First-principles data

formula, space group, theory, result
Mg2Ni5GaB2, P4/mbm, r2SCAN, colour CIELAB (L*) 78; colour CIELAB (a*) 0.00; colour CIELAB (b*) 7; colour CIELAB (C*) 7
Ti2Ta3Al3 intermetallic, "Pmmm, #47", r2SCAN, colour CIELAB (L*) 78; colour CIELAB (a*) 2; colour CIELAB (b*) 3; colour CIELAB (C*) 4
La2Ir4InSn3 intermetallic, "P-4m2, #115", r2SCAN, colour CIELAB (L*) 76; colour CIELAB (a*) 0.00; colour CIELAB (b*) 1; colour CIELAB (C*) 1
ScRh3Zn2 intermetallic, "P-3m1, #164", r2SCAN, colour CIELAB (L*) 76; colour CIELAB (a*) 5; colour CIELAB (b*) 3; colour CIELAB (C*) 6
Sc5RhGa4 intermetallic, "P4/mmm, #123", r2SCAN, colour CIELAB (L*) 80; colour CIELAB (a*) 0.00; colour CIELAB (b*) 4; colour CIELAB (C*) 4
TiFe6Sn6 intermetallic, "P6/mmm, #191", r2SCAN, colour CIELAB (L*) 78; colour CIELAB (a*) 4; colour CIELAB (b*) 4; colour CIELAB (C*) 6
Y2Ir4InSn3 intermetallic, "P-4m2, #115", r2SCAN, colour CIELAB (L*) 76; colour CIELAB (a*) -2; colour CIELAB (b*) 4; colour CIELAB (C*) 4
Ca2Au3Zn5 intermetallic, "P-4m2, #115", r2SCAN, colour CIELAB (L*) 89; colour CIELAB (a*) -3; colour CIELAB (b*) 10; colour CIELAB (C*) 10
Pd3GeBi2, "Cmc2_1, #36", r2SCAN, colour CIELAB (L*) 83; colour CIELAB (a*) -1; colour CIELAB (b*) 2; colour CIELAB (C*) 2
ScHfCo2Al4, Amm2, r2SCAN, colour CIELAB (L*) 78; colour CIELAB (a*) -1; colour CIELAB (b*) 0.00; colour CIELAB (C*) 1
neodymium copper silicide NdCu2Si2, "I4/mmm, #139", r2SCAN, colour CIELAB (L*) 75; colour CIELAB (a*) 4; colour CIELAB (b*) 1; colour CIELAB (C*) 4
lanthanum actinium thorium arsenide LaAcTh2As4, "P2/m, #10", r²SCAN+rVV10, colour CIELAB (L*) 62; colour CIELAB (a*) -3; colour CIELAB (b*) -3; colour CIELAB (C*) 4
DyPdGa2 intermetallic, "Cmcm, #63", r2SCAN, colour CIELAB (L*) 77; colour CIELAB (a*) -1; colour CIELAB (b*) 4; colour CIELAB (C*) 4
V4Fe, C2/m, r2SCAN, colour CIELAB (L*) 81; colour CIELAB (a*) 2; colour CIELAB (b*) 3; colour CIELAB (C*) 3
SrGa2H2, P-3m1, r2SCAN, colour CIELAB (L*) 70; colour CIELAB (a*) 1; colour CIELAB (b*) -1; colour CIELAB (C*) 2
MoNi4Rh, F-43m, r2SCAN, colour CIELAB (L*) 88; colour CIELAB (a*) 0.00; colour CIELAB (b*) 7; colour CIELAB (C*) 7
Zr3Zn4Ga2 intermetallic, "C2/m, #12", r2SCAN, colour CIELAB (L*) 75; colour CIELAB (a*) 1; colour CIELAB (b*) 7; colour CIELAB (C*) 7
Rh2FeSb, I4/mmm, r2SCAN, colour CIELAB (L*) 78; colour CIELAB (a*) -2; colour CIELAB (C*) 2
Heusler ScCu2Ga, Fm-3m, r2SCAN, colour CIELAB (L*) 75; colour CIELAB (a*) -1; colour CIELAB (b*) 5; colour CIELAB (C*) 5
LiEu2 intermetallic, "I4/mmm, #139", r2SCAN, colour CIELAB (L*) 80; colour CIELAB (a*) 0.00; colour CIELAB (b*) 1; colour CIELAB (C*) 1
barium palladium zinc silicide BaPdZnSi2, "I-4m2, #119", r2SCAN, colour CIELAB (L*) 71; colour CIELAB (a*) 5; colour CIELAB (b*) -6; colour CIELAB (C*) 8
HfRhSn intermetallic, "P-62c, #190", r2SCAN, colour CIELAB (L*) 77; colour CIELAB (a*) -2; colour CIELAB (b*) 1; colour CIELAB (C*) 2
Pt3Au7, C2/m, r2SCAN, colour CIELAB (L*) 82; colour CIELAB (a*) 1; colour CIELAB (b*) 4; colour CIELAB (C*) 4
Y2Pt4InSi3, P-4m2, r2SCAN, colour CIELAB (L*) 72; colour CIELAB (a*) 6; colour CIELAB (b*) 2; colour CIELAB (C*) 7